Simulation summary

| Compound | Symmetry | System | Theory | Result | observed |
|---|---|---|---|---|---|
| A15 Mo3Al | - | - | DFT-PBEsol | theoretical band-gap energy 0.00 eV | band gap 0 eV (A15, a metal, no gap) |
| Mn3CdN | Pm-3m | lattice parameters set to Mn3ZnN values | DFT-PBEsol | D(E) averaged from about 0.2 eV below to about 0.2 eV above E_F 0.824 states/eV per atom; electron spin polarization in an energy window around E_F -14.86 %; maximum atom-resolved spin moment 1.167 Bohr magnetons | - |
| Na2MgBr2Cl2 | I4/mmm | - | DD-RSH-CAM | theoretical band-gap energy 6.95 eV | - |
| Y2PdPt3Si4 | P-4m2 | - | DFT (r2SCAN) | absorption cross section per unit volume of a small sphere in water from 400 to 700 nm 21 μm²/μm³; absorption cross section per unit volume of a small sphere in water from 700 to 1350 nm 7.3 μm²/μm³ | - |